Calculated properties

formula  space group  system  functional  remark  result
AlN(10−10)/Na(110) interface  -  -  r2SCAN+rVV10  -  spacing 2.13 Å
monoclinic Ag2Cu4AsPS8  Pm, No. 6  -  HSE06 hybrid DFT  -  theoretical band gap 1.81 eV
tetragonal LaCuAs2  P4/nmm, No. 129  -  r2SCAN meta-GGA  -  mean Bader charge (La) 1.59 e; mean Bader charge (Cu) 0.13 e; mean Bader charge (As) -0.86 e
olivine manganese orthogermanate(100) slab  -  top layer Mn, then 2 O, from the bulk band edges  r2SCAN+U  -  surface electron affinity 2.81 eV
rhombohedral BaHTe  R3m, No. 160  -  r2SCAN+rVV10  -  mean Bader basin volume (Ba) 28.5 Å³; mean Bader basin volume (H) 6.5 Å³; mean Bader basin volume (Te) 52.8 Å³
tetragonal Ti2Ni2AlBi  I-42d, No. 122  Sn_Bi, optimal growth conditions for forming the defect  r2SCAN with HSE06 band edges  -  formation energy with Fermi level in mid gap 0.31 eV
Bi2Ge3O9  P63/m  holes  HSE06 + SOC  -  Seebeck coefficient at 600 K (doping 1e+18 per cm³) 646 μV/K; Seebeck coefficient at 600 K (doping 1e+19 per cm³) 448 μV/K; Seebeck coefficient at 600 K (doping 1e+20 per cm³) 255 μV/K; Seebeck coefficient at 600 K (doping 1e+21 per cm³) 93 μV/K
2D heterostructure PtSSe/PtSe2  -  -  r2SCAN+rVV10 with HSE06 band edges  this method failed a lab check: barrier for holes  hole barrier from the lower sheet into the upper 0.163 eV
Ti10Ga3Sb3  P-62m  -  r2SCAN meta-GGA  -  resistivity times mean free path along worst axis 32.7 ×10⁻¹⁶ Ω m²
orthorhombic RuOCl2  Immm, No. 71  300 K  r2SCAN+rVV10  These force constants put the top of the spectrum at 860 cm⁻¹, where frozen waves give 912, so the fit is doubtful  lattice thermal conductivity 45 W/(m K); isotopically pure lattice thermal conductivity 50 W/(m K); lattice thermal conductivity in 100 nm grains 24 W/(m K); lattice thermal diffusivity 24 mm²/s; isochoric heat capacity 1.90 MJ/(m³ K); heat capacity weighted anharmonic linewidth percent of frequency 0.56
monoclinic Rb2VBrCl6  C2, No. 5  -  r2SCAN+rVV10 shifted to the HSE06 gap  -  refractive index at 589 nm (at 12° from a) 1.79; refractive index at 589 nm (along b) 1.84; refractive index at 589 nm (at 10° from c) 2.45
orthorhombic Nb2IrZn  Pmmm, No. 47  -  r2SCAN meta-GGA  -  quadrupole coupling size (Zn) 11.1 MHz; highest NQR line (Zn) 3.19 MHz
triclinic C22H16N2O  P1, No. 1  -  HSE06 hybrid DFT  -  theoretical band gap 3.48 eV
hexagonal Zr4InC2S  P-6m2, No. 187  -  HSE06 hybrid DFT  -  theoretical band gap 0.00 eV
tetragonal Li4OBr2  I4/mmm, No. 139  -  r2SCAN meta-GGA  -  density 3.21 g/cm³; energy above competing phases 11 meV/atom; cohesive energy 3.52 eV/atom
C11H16Cl3N5Pd  P-1  N vacancy, site 2i at 0.1 0.8 0.45  r2SCAN+rVV10 with HSE06 band edges  -  transition level above valence band (+1/0) 0.90 eV; transition level below conduction band (+1/0) 2.96 eV; transition level above valence band (0/-1) 3.24 eV; transition level below conduction band (0/-1) 0.62 eV
trigonal Al2GaP3Ge3S3  P31m, No. 157  -  DFT-LDA  -  mean electron effective mass 0.41 m_e
CaBiO2Cl  Cmcm  -  HSE06+BSE  -  binding energy of the lowest direct exciton 0.794 eV; refractive index at 589 nm with excitons 2.192
smirnite (Bi2O2(TeO3))  -  -  r2SCAN and r2SCAN+rVV10  signs depend on the cell's orientation  Pockels coefficient (r13) 2.91 pm/V; Pockels coefficient (r42) 2.15 pm/V; Pockels coefficient (r51) 1.66 pm/V; Pockels coefficient (r33) -0.36 pm/V; Pockels coefficient (r23) 0.31 pm/V
3C-Ag(111) deposited on trigonal SnSe2(0001)  -  -  r2SCAN+rVV10 with HSE06 band edges  this method failed a lab check: a barrier's change between two metals on one substrate  electron barrier 0.11 eV; hole barrier 1.16 eV
Zr2Ni2Sb  P4/mbm  -  r2SCAN meta-GGA  -  shear modulus 59.7 GPa; Young's modulus 158 GPa; Poisson ratio 0.32; density 8.16 g/cm³; hydrostatic bulk modulus 145 GPa; universal anisotropy index 0.35
Ag6OsF12  R-3  -  r2SCAN meta-GGA  -  mean Bader basin volume (Ag) 19.5 Å³; mean Bader basin volume (Os) 10.8 Å³; mean Bader basin volume (F) 14.0 Å³
trigonal MgHf2Pd3  P-3m1, No. 164  -  r2SCAN meta-GGA  -  absorption of a small sphere in water (400 to 700 nm) 26 μm²/μm³; absorption of a small sphere in water (700 to 1350 nm) 6.3 μm²/μm³
Ti5NbC4  C2/m  -  r2SCAN meta-GGA  -  mean Bader charge (Ti) 1.28 e; mean Bader charge (Nb) 1.79 e; mean Bader charge (C) -2.05 e